formula, space group, system, functional, result, expt.
Cs1 Ho1 S4 Si1, "P2_12_12_1, No. 19", -, r2SCAN+rVV10, entropy of lattice vibrations at 50 K 34.3 J/(mol K); entropy of lattice vibrations at 100 K 85.4 J/(mol K); entropy of lattice vibrations at 200 K 166.6 J/(mol K); entropy of lattice vibrations at 298 K 225.4 J/(mol K); entropy of lattice vibrations at 600 K 338.8 J/(mol K); entropy of lattice vibrations at 1000 K 426.3 J/(mol K), -
La5Mg8Si8, C2/m, -, r²SCAN, E_hull 13 meV per atom; atomization energy per atom 3.90 eV/atom; total density of states (TDOS) at EF 0.25 per eV per atom; bare electronic specific heat coefficient γ 12.6 mJ/(mol K²); density 3.70 g/cc, -
RhPt5In2, Pbam, -, r²SCAN, E_hull 16 meV per atom; atomization energy per atom 5.22 eV/atom; total density of states (TDOS) at EF 0.83 per eV per atom; bare electronic specific heat coefficient γ 15.68 mJ/(mol K²); density 16.97 g/cc; formation energy with SOC -0.365 eV/atom, -
Mn1 O3 Sc1, "P2_1/c, No. 14", -, r2SCAN+U, entropy of lattice vibrations at 50 K 4.0 J/(mol K); entropy of lattice vibrations at 100 K 17.5 J/(mol K); entropy of lattice vibrations at 200 K 54.0 J/(mol K); entropy of lattice vibrations at 298 K 87.5 J/(mol K); entropy of lattice vibrations at 600 K 162.5 J/(mol K); entropy of lattice vibrations at 1000 K 223.5 J/(mol K), -
Ca6 F1 P3, "Cmc2_1, No. 36", -, r2SCAN+rVV10, E_hull 115 meV per atom; atomization energy per atom 4.03 eV/atom; total density of states (TDOS) at EF 0.34 per eV per atom; bare electronic specific heat coefficient γ 7.9 mJ/(mol K²); density 2.27 g/cc, -
ordered NbS0.5Se0.5Te, "P3m1, No. 156", "ordering with P3m1 symmetry, 31% of pairs unlike", PBEsol+DMFT, electronic specific-heat coefficient γ 11.466 mJ/(mol K²), -
Ge1 Sr1 Ti1, "P4/nmm, No. 129", keeping the SrMnGe lattice, PBEsol+DMFT, electronic specific-heat coefficient γ 16.710 mJ/(mol K²), -
Al3 B4 O12 Pb1, "R32, No. 155", -, r²SCAN, E_hull 21 meV per atom; atomization energy per atom 6.30 eV/atom; total density of states (TDOS) at EF 0.11 per eV per atom; bare electronic specific heat coefficient γ 5.2 mJ/(mol K²); density 4.75 g/cc; formation energy with SOC -2.663 eV/atom, -
ordered WTe1.5Se0.5, "Pm, No. 6", -, r2SCAN+rVV10, "CV,m at 50 K 24.9 J/(mol K); CV,m at 100 K 51.6 J/(mol K); CV,m at 200 K 67.5 J/(mol K); CV,m at 298 K 71.4 J/(mol K); CV,m at 600 K 73.8 J/(mol K); CV,m at 1000 K 74.4 J/(mol K)", -
K3 O6 Pt1 Zn2, "C2/m, No. 12", -, r²SCAN, E_hull 46 meV per atom; atomization energy per atom 3.67 eV/atom; total density of states (TDOS) at EF 0.43 per eV per atom; bare electronic specific heat coefficient γ 12.1 mJ/(mol K²); density 5.82 g/cc; formation energy with SOC -1.334 eV/atom, -
Mn1 S6 Sb2 Tl2, "C2/m, No. 12", -, r2SCAN+rVV10, E_hull 78 meV per atom; atomization energy per atom 3.37 eV/atom; total density of states (TDOS) at EF 0.40 per eV per atom; bare electronic specific heat coefficient γ 10.4 mJ/(mol K²); density 5.53 g/cc; formation energy with SOC -0.415 eV/atom, -
Al5 Nb1 Ni2(100) surface, "I4/mmm, No. 139", 3.9-Å-thick slab, PBEsol+DMFT, electronic specific-heat coefficient γ 12.352 mJ/(mol K²), -
Mo1 Ru3 Ti4, "P4/mmm, No. 123", -, r²SCAN, E_hull 32 meV per atom; atomization energy per atom 6.05 eV/atom; total density of states (TDOS) at EF 0.57 per eV per atom; bare electronic specific heat coefficient γ 10.72 mJ/(mol K²); density 8.32 g/cc, -
YPt2Sn, P63/mmc, -, r²SCAN, entropy of lattice vibrations at 50 K 24.0 J/(mol K); entropy of lattice vibrations at 100 K 68.0 J/(mol K); entropy of lattice vibrations at 200 K 128.4 J/(mol K); entropy of lattice vibrations at 298 K 166.4 J/(mol K); entropy of lattice vibrations at 600 K 235.2 J/(mol K); entropy of lattice vibrations at 1000 K 286.0 J/(mol K), -
Ga2 Li1 Pt1, "Fm-3m, No. 225", -, r²SCAN, E_hull 14 meV per atom; atomization energy per atom 3.89 eV/atom; total density of states (TDOS) at EF 0.21 per eV per atom; bare electronic specific heat coefficient γ 2.04 mJ/(mol K²); density 9.98 g/cc; formation energy with SOC -0.643 eV/atom, -
Ir1 Ru1 Sc1 Zr1, "Imm2, No. 44", -, PBEsol+DMFT, electronic specific-heat coefficient γ 2.360 mJ/(mol K²), -
B1 Fe3 Si4, "I4/mcm, No. 140", -, "r2SCAN, harmonic", "first phonon band gap edge ratio from r2SCAN (upper/lower, 1 when there is no gap) 1.24; r2SCAN ZPE 55.8 meV per atom; vib. entropy (298 K, r2SCAN) 167.2 J/(mol K)", -
Ga1 Pd2 Sc1, "P6_3/mmc, No. 194", -, r²SCAN, E_hull 18 meV per atom; atomization energy per atom 4.63 eV/atom; total density of states (TDOS) at EF 0.64 per eV per atom; bare electronic specific heat coefficient γ 6.04 mJ/(mol K²); density 8.02 g/cc, -
AgCuSn2Te4, Fmm2, -, r2SCAN+rVV10, E_hull 109 meV per atom; atomization energy per atom 3.12 eV/atom; total density of states (TDOS) at EF 0.21 per eV per atom; bare electronic specific heat coefficient γ 3.84 mJ/(mol K²); density 6.17 g/cc; formation energy with SOC -0.087 eV/atom, -
Co2 N1, "Pbcn, No. 60", -, r²SCAN, E_hull 204 meV per atom; atomization energy per atom 4.55 eV/atom; total density of states (TDOS) at EF 0.75 per eV per atom; bare electronic specific heat coefficient γ 5.31 mJ/(mol K²); density 7.98 g/cc, Co2 N1 (Pnnm): density 7.66 g/cm³ (X-ray density)
Mg13Ag2, P-1, -, r²SCAN, E_hull 36 meV per atom; atomization energy per atom 1.90 eV/atom; total density of states (TDOS) at EF 0.34 per eV per atom; bare electronic specific heat coefficient γ 11.9 mJ/(mol K²); density 2.77 g/cc, -
Ca3Ag2Au4, C2/m, -, r²SCAN, E_hull 31 meV per atom; atomization energy per atom 3.47 eV/atom; total density of states (TDOS) at EF 0.31 per eV per atom; bare electronic specific heat coefficient γ 6.66 mJ/(mol K²); density 9.13 g/cc; formation energy with SOC -0.613 eV/atom, -
Y2MgAu4Al3, P-4m2, -, r²SCAN, E_hull 44 meV per atom; atomization energy per atom 4.18 eV/atom; total density of states (TDOS) at EF 0.49 per eV per atom; bare electronic specific heat coefficient γ 11.5 mJ/(mol K²); density 8.90 g/cc; formation energy with SOC -0.769 eV/atom, -
C3 N4 Ti8, "C2/m, No. 12", -, "a learned potential, quasi-harmonic to first order, at constant pressure, without any electrons' part, on a structure that the potential relaxed and DFT didn't", molar heat capacity Cp at 300 K using a machine-learning force field 267 J/(mol K), -